DFT results

According to r²SCAN, AcFeCoB2 [I-4m2] has a real part of the relative permittivity at 633 nm of 1.8 and a dielectric loss factor ε″ at 633 nm wavelength of 16.

At the r²SCAN level, V4GeSiC2 [#187] shows a real part of the relative permittivity at 633 nm of -0.16 and a dielectric loss factor ε″ at 633 nm wavelength of 19.

At the r²SCAN level, IrCoScB2 [#119] shows a real part of the relative permittivity at 633 nm of 7.2 and a dielectric loss factor ε″ at 633 nm wavelength of 20.

According to r²SCAN, IrZr2Ge2 [#12] has a real part of the relative permittivity at 633 nm of 7.8 and a dielectric loss factor ε″ at 633 nm wavelength of 22.

At the r²SCAN level, CaAu4Zn2Al [R-3m] shows a real part of the relative permittivity at 633 nm of -12 and a dielectric loss factor ε″ at 633 nm wavelength of 16.

At the r²SCAN level, CoAl2 [Fd-3m] shows a real part of the relative permittivity at 633 nm of 1.3 and a dielectric loss factor ε″ at 633 nm wavelength of 19.

According to r²SCAN, IrRuNbMg [#216] has a real part of the relative permittivity at 633 nm of 12 and a dielectric loss factor ε″ at 633 nm wavelength of 30.

At the r²SCAN level, Fe2NiSi [F-43m] shows a dielectric loss factor ε″ at 633 nm wavelength of 20.